{"formula": "ordered PbS0.5Se0.5", "sg": "P4/mmm, #123", "xc": "DFT-PBE", "volume of the conventional unit cell [Å³]": 114.6, "number of atoms in the cell": 4}
{"formula": "Cr2SbTe", "sg": "P-6m2", "xc": "DFT-PBEsol", "cell volume (4 atoms) [Å³]": 79.65, "volume per atom [Å³]": 19.91}
{"formula": "CuFeO(PO4)", "sg": "Pnma", "xc": "r²SCAN+U", "volume of the conventional unit cell (Z = 4) [Å³]": 347.2, "volume per atom [Å³]": 10.85}
{"formula": "NiVO3", "sg": "Cc", "xc": "r²SCAN+U", "unit cell volume (Z = 4) [Å³]": 195.4}
{"formula": "CuCdF4", "sg": "P4/mmm, #123", "xc": "MACE-MPA-0 (machine-learned potential)", "remark": "not the ground state", "volume of the unit cell [Å³]": 73.63, "number of formula units Z": 1}
{"formula": "GaCu2S3", "sg": "Imm2, #44", "xc": "DFT (r2SCAN)", "volume of the conventional unit cell [Å³]": 218.3, "number of atoms in the cell": 12, "volume per atom [Å³]": 18.19}
{"formula": "SnHfS3Se", "sg": "Pm, #6", "xc": "r²SCAN+D3(BJ)", "volume of the unit cell (6 atoms) [Å³]": 141.4}
{"formula": "Hf2CS", "sg": "R3m, #160", "xc": "WC", "cell volume V (hexagonal axes, 12 atoms) [Å³]": 175.1}
{"formula": "C8H6F4", "sg": "P-1, #2", "xc": "r²SCAN+D3(BJ)", "unit cell volume [Å³]": 165.8, "number of atoms in the cell": 18, "volume per atom [Å³]": 9.213}
{"formula": "BeMnS2", "sg": "I-42d", "xc": "DFT (r2SCAN)", "volume of the unit cell [Å³]": 281.0, "number of atoms in the cell": 16}
{"formula": "MgSrHF3", "sg": "Cmc2_1, #36", "xc": "DFT (r2SCAN)", "unit-cell volume [Å³]": 318.5, "number of atoms in the cell": 24}
{"formula": "PbZnMg", "sg": "P6_3/mmc, #194", "xc": "DFT-PBEsol", "volume of the conventional unit cell [Å³]": 130.9, "number of formula units Z": 2, "volume per atom [Å³]": 21.82}
{"formula": "BaNiC", "sg": "I4/mmm", "xc": "DFT (r2SCAN)", "volume of the unit cell (Z = 4) [Å³]": 253.9}
{"formula": "VKS2", "sg": "R3m, #160", "xc": "DFT-PBEsol", "unit cell volume (hexagonal axes, 12 atoms) [Å³]": 238.6}
{"formula": "Hg2SSe", "sg": "Cm", "xc": "DFT-PBE", "unit cell volume (24 atoms) [Å³]": 693.9}
{"formula": "Ta2H7SiAs3O18", "sg": "Pc, #7", "xc": "DFT (r2SCAN)", "volume of the conventional unit cell [Å³]": 734.1, "number of formula units Z": 2, "volume per atom [Å³]": 11.84}